Simulation summary

MACE-MPA-0 (machine-learned potential) gives Sr2In6Cd (space group P-3m1) a bulk modulus of 32 GPa.

r2SCAN gives SrPtZnAl2 (space group I4mm) (remark: metallic, and in good metals electrons carry most of the heat) an electronic thermal conductivity by Wiedemann Franz at 300 K of 38 W/(m K), a bulk over shear modulus of 2.19, a longitudinal sound speed of 4.29 km/s, a transverse sound speed of 2.29 km/s, a mean sound speed of 2.56 km/s, a Debye temperature of 279 K and a minimum lattice thermal conductivity of 0.66 W/(m K).

r2SCAN predicts that KAu(SO4)2 (space group C2/c) has a quadrupole coupling size (S) of 10.1 MHz and a highest NQR line (S) of 5.31 MHz.

r2SCAN+rVV10 predicts that Cu2Sb2Se5 (space group C2/m) has a layer thickness between outermost nuclei of 6.01 Å, a layer spacing in the crystal of 8.66 Å and a shortest contact between layers of 3.47 Å.

r2SCAN gives Co3ZnN (space group Pm-3m) a magnetisation of 0.81 T and a spin polarisation at Fermi level of -35 %.

r2SCAN gives Sr2BiScO6 (space group P21/c) a highest phonon frequency of 697 cm-1, a mean phonon frequency of 296 cm-1, a Debye temperature of the mean phonon frequency of 567 K, a widest phonon gap of 96 cm-1, a zero point energy of 55.0 meV/atom and an isochoric specific heat at 298 K of 0.391 J/(g K).

PBEsol + spin-orbit coupling gives YRu4Sn6 (space group I-42m) a plasma energy (a) of 1.5 eV and a plasma energy (c) of 1.6 eV.

r2SCAN+SOC gives ZnHfNbC (space group P2/m) (constrained to the MgHfNbC lattice) a theoretical band gap of 0.0 eV.

N12 predicts that La2AsTe (space group P4/mmm) has a lowest optical phonon at the zone centre (negative if imaginary) of 36.46 cm⁻¹.

HSE06 gives holes in RbSmS2 (space group R-3m) a Seebeck coefficient at 600 K (doping 1e+18 per cm³) of 662 μV/K, a Seebeck coefficient at 600 K (doping 1e+19 per cm³) of 464 μV/K, a Seebeck coefficient at 600 K (doping 1e+20 per cm³) of 271 μV/K and a Seebeck coefficient at 600 K (doping 1e+21 per cm³) of 115 μV/K.

HSE06 predicts that the Tl2MnSiSe4(100) surface (space group I-42m) (11.9 Å slab) (remark: not the ground state) has a mean distance to the nearest neighbour of 2.566 Å, a distance between the film's outermost nuclei of 10.58 Å and a shortest distance between two atoms of 2.270 Å.

As measured, MnF2 (P42/mnm) has a refractive index of 1.476 (at 632.8 nm, in the basal plane, immersion and refractometer) and a refractive index of 1.506 (at 632.8 nm, along c, immersion and refractometer). r2SCAN+U shifted to the HSE06 gap gives MnF2 (space group Pbcn) a refractive index at 589 nm (along a) of 1.52, a refractive index at 589 nm (along b) of 1.51 and a refractive index at 589 nm (along c) of 1.52.

r2SCAN+rVV10 shifted to the HSE06 gap predicts that NaAg2Br3 (space group I4/mmm) has a refractive index at long wavelengths of 2.06, an electronic permittivity of 4.23, a refractive index at 589 nm of 2.12, a birefringence at long wavelengths of 0.020, a birefringence at 589 nm of 0.026 and an onset of direct absorption at 1 per μm of 4.10 eV.

r2SCAN gives Sc2RuAg (space group P4/mmm) a mean Bader charge (Sc) of 1.50 e, a mean Bader charge (Ru) of -1.86 e and a mean Bader charge (Ag) of -1.15 e.

r2SCAN predicts that LiMg3AlTe5 (space group C222) has a theoretical least direct gap of 2.76 eV.

optB86b-vdW gives Cu2ZrTe3 (space group Imm2) (2 GPa) a theoretical band gap of 0.3 eV.

GW (G₀W₀@r2SCAN) predicts that Sr2ZnS2F2 (space group P-4m2) has a theoretical smallest direct gap of 4.492 eV.

r2SCAN+rVV10 predicts that Sn3SeS3 (space group P2_1/m) has a states at the Fermi level of 0.022 per eV per atom.

r2SCAN predicts that crystalline W in contact with amorphous ZrO2, interfacial oxygen 7 nm⁻² (remark: a learned potential made the glass; this method failed its lab check) has an effective work function of 3.861 eV.

r2SCAN+rVV10 gives Ru(10-11) grown on Bi2Se3O10(110) a shortest distance across of 2.04 Å and an interface dipole of -0.00639 eV.

r2SCAN predicts that TaFePd14 (space group P4/mmm) has a sizes of spin moments (with spin-orbit coupling, Fe) of 3.59 μB and a net spin moment (with spin-orbit coupling) of 4.71 μB per formula unit.

r2SCAN gives Ti2FeAs (space group P2_1/m) an elastic constant (C11) of 253 GPa, an elastic constant (C12) of 90.2 GPa, an elastic constant (C13) of 72.9 GPa, an elastic constant (C22) of 162 GPa, an elastic constant (C23) of 141 GPa and an elastic constant (C33) of 162 GPa.

r2SCAN predicts that YCuZn6 (space group R-3m) has a field gradient Vzz (Cu) of 0.27 ×10²¹ V/m², a field gradient's asymmetry (Cu) of 0.00, a quadrupole coupling size (Cu) of 1.43 MHz and a highest NQR line (Cu) of 0.716 MHz.

r2SCAN+rVV10 predicts that KBa4C12H8 (space group P3m1) has a density of 3.69 g/cm³, an energy above competing phases of 21 meV/atom, a cohesive energy of 5.15 eV/atom and a states at Fermi level of 0.08 per eV per atom.